compound & symmetry & case & method & remark & result \\
\hline
Pt2NiAl & P4/mmm & - & DFT-r2SCAN & - & Re εr at 633 nm wavelength -1.2; dielectric loss factor ε″ at 633 nm wavelength 37 \\
rhombohedral Y4Ti3GeO14 & R-3m, #166 & N replacing O, site 18h at 0.14 0.86 0.69 & r2SCAN with HSE06 band edges & - & ZPL (e⁻ capture at q = 0) 3.04 eV; mean energy of the phonons coupled to electron capture by a center of charge 0 60 meV \\
orthorhombic BaNi2Cu3 & Cmcm, #63 & - & DFT-r2SCAN & - & average QTAIM charge of Ba 1.20 e; average QTAIM charge of Ni -0.27 e; average QTAIM charge of Cu -0.22 e \\
monoclinic ScInCrF6 & C2, #5 & - & r2SCAN+U & - & Vzz at the Sc nucleus 1.76 ×10²¹ V/m²; asymmetry parameter of the electric field gradient at Sc 0.56; abs(CQ) for Sc 9.35 MHz; highest nuclear quadrupole resonance frequency of scandium 1.94 MHz; Vzz at the In nucleus 3.44 ×10²¹ V/m²; asymmetry parameter of the electric field gradient at In 0.16 \\
tetragonal Fr2FeF6 & I4/mmm, #139 & - & r2SCAN+U & - & mean Fr Bader volume 39.5 Å^3; mean Fe Bader volume 6.3 Å^3; mean F Bader volume 15.9 Å^3 \\
cubic Rb2InGaBr6 & Fm-3m, #225 & - & r2SCAN+rVV10 & - & nearest-neighbour In–Br distance 2.68 Å; nearest-neighbour Ga–Br distance 2.86 Å; nearest-neighbour Rb–Br distance 3.92 Å \\
monoclinic TbS2 & P21/c, #14 & - & DFT-HSE06 & - & Seebeck coefficient at zero doping and T = 600 K 74 uV/K; Seebeck coefficient at zero doping and T = 900 K 69 uV/K \\
skutterudite IrP3 & - & - & DFT-HSE06 & - & theoretical energy band gap 0.72 eV \\
tetragonal Sc2Cu4As5 & I4/mmm, #139 & - & DFT-r2SCAN & - & Vzz at the Sc nucleus 0.62 ×10²¹ V/m²; asymmetry parameter of the electric field gradient at Sc 0.00; abs(CQ) for Sc 3.27 MHz; highest nuclear quadrupole resonance frequency of scandium 0.701 MHz; Vzz at the Cu nucleus -2.57 ×10²¹ V/m²; asymmetry parameter of the electric field gradient at Cu 0.29 \\
CuZn2GaS4 & I-42m & (110) surface, ending in CuGaS2 over Zn2S2, from the bulk band edges & DFT-r2SCAN & - & surface IP 5.56 eV \\
Co4Ga3Ge & R3 & (21-31) surface & RPBE & - & DFT-RPBE adsorption energy E_ads of C 1.79 eV; DFT-RPBE CH3 adsorption energy 0.67 eV; RPBE adsorption energy of C relative to that of CH3 1.12 eV \\
orthorhombic Ta4SiC2 & Cmcm, #63 & - & isotropic Eliashberg theory in r2SCAN & - & Tc (iso. Eliashberg, r2SCAN) 0.8 K \\
cubic InP (100) on top of tetragonal ZnSnP2 (100), coincidence cell 3 & - & - & DFT-HSE06 & not checked against measurements & valence band offset Ev(InP) − Ev(ZnSnP2) -0.11 eV; conduction band offset Ec(InP) − Ec(ZnSnP2) -0.45 eV \\
ML InSe/Sb (0001) interface & - & - & r2SCAN+rVV10 & - & unrelaxed interfacial cleavage energy 0.224 J m⁻²; interlayer distance 3.38 Å; work function Φ of the contact 4.51 eV; vacuum-level shift ΔE_vac upon sheet adsorption 0.0437 eV \\
hexagonal Cr12P7 & P-6, #174 & - & DFT-r2SCAN & - & Cr 3d contribution to N(EF) in states per eV per Cr atom 0.60; P 3p contribution to N(EF) in states per eV per P atom 0.11 \\
trigonal CoAuCuSn3 & P-3m1, #164 & (10-10) facet, 7.0 Å film & DFT-HSE06 & - & theoretical energy band gap 0.00 eV \\
anti-CdI2-type Ti2O & P-3m1 & Al substituting for Ti, 1 in 18 & DFT-r2SCAN & - & lattice parameter along the a axis 2.937 Å; c lattice constant 4.834 Å; ⟨d⟩ from the doped site to its 3 NNs 2.211 Å; ΔV/V (per-atom volumes) -0.548 % \\
orthorhombic Y6Zn5Al & Cmmm, #65 & neutral Al on the Y site (next to 1 Al and 7 Zn), 36-atom cell, from the pure elements & r2SCAN+SOC & doubtful: it includes the strain energy of another functional's geometry & ΔEf 0.81 eV \\
orthorhombic BaPdAl2O5 & C2221, #20 & - & DFT-r2SCAN & - & density 4.78 g/cm3; E_hull (compound itself excluded from the hull) 94 meV atom⁻¹; atomisation energy per atom 5.68 eV/atom \\
NbCl4 & C2/m & at 300 K & r2SCAN+rVV10 & - & wavenumber below which modes carry 50% of the heat in a polycrystal with 100 nm grains 59 cm-1; wavenumber below which modes carry 90% of the heat in a polycrystal with 100 nm grains 188 cm-1 \\
Cd2Hg2ZnSe5 & Cm & -1.5% biaxial strain in the (001) plane & DFT-PBEsol & - & lowest optical phonon frequency at Γ (imaginary shown as negative) 20.64 cm-1 \\
rhombohedral KCN & R3m, #160 & - & DFT-r2SCAN & - & rigidity modulus 7 GPa; Young's modulus 19 GPa \\
MoRh3Ga2 & P4/mmm & - & DFT-r2SCAN & - & Vzz at the Mo nucleus 3.09 ×10²¹ V/m²; asymmetry parameter of the electric field gradient at Mo 0.00; abs(CQ) for Mo 1.64 MHz; highest nuclear quadrupole resonance frequency of molybdenum 0.493 MHz; Vzz at the Ga nucleus -1.79 ×10²¹ V/m²; asymmetry parameter of the electric field gradient at Ga 0.00 \\
tetragonal LaFeGa5 & P4/mmm, #123 & - & TM & not the ground state; doubtful & E_form -0.38 eV/atom \\
triclinic C24H18Cl2N2PdS2 & P-1, #2 & - & r2SCAN+rVV10 shifted to the HSE06 gap & - & zero-frequency electronic refractive index 2.06; ion-clamped dielectric constant 4.24; refractive index at 589 nm 2.85; Δn(λ → ∞) 0.383; 589 nm birefringence 2.228; absorption threshold for vertical transitions at α = 1 μm⁻¹ 2.01 eV \\
tetragonal Ag3F4 & I-42d, #122 & - & DFT-HSE06 & - & theoretical lowest direct bandgap 1.67 eV \\
monoclinic In10SnS14 & Pm, #6 & - & DFT-r2SCAN & - & Vzz at the Sn nucleus -6.06 ×10²¹ V/m²; asymmetry parameter of the electric field gradient at Sn 0.52 \\
hexagonal CePd2In & P63/mmc, #194 & - & DFT-r2SCAN & - & E_form -0.80 eV/atom \\
orthorhombic KAuS & Cmcm, #63 & at 300 K & r2SCAN+rVV10 & - & intragranular κ_lat along the a axis (grain size 100 nm) 1.9 W m-1 K-1; κL along b in a single 100 nm grain 0.78 W m-1 K-1; κL ∥ c (within one 100 nm grain) 1.1 W m-1 K-1 \\
orthorhombic Fr3MoS4 & Pmmn, #59 & - & r2SCAN+rVV10 & - & nearest-neighbour Mo–S distance 2.22 Å; nearest-neighbour Fr–S distance 3.52 Å \\
rhombohedral NdIrH6 & R-3m, #166 & - & r2SCAN shifted to the HSE06 gap & 4f levels left out & absorption threshold for vertical transitions at α = 1 μm⁻¹ 3.94 eV; theoretical absorption onset relative to the band gap 0.82 eV; absorption threshold for vertical transitions at α = 10 μm⁻¹ 4.03 eV; α at 589 nm (direct transitions only) 0.00 per μm; ideal solar conversion efficiency of a 0.5 micron thick PV cell without phonon-assisted absorption 0.0 % \\
triclinic MnCu2Zn8 & P-1, #2 & - & DFT-r2SCAN & - & ħω_p 4.50 eV; root-mean-square Fermi velocity 5.98 ×10⁵ m/s; resistivity–mean free path product (ρλ) 15.9 ×10⁻¹⁶ Ω m²; lowest Drude plasma frequency 4.12 eV; largest principal value of ωp 4.95 eV; ρλ product along the best axis 14.2 ×10⁻¹⁶ Ω m² \\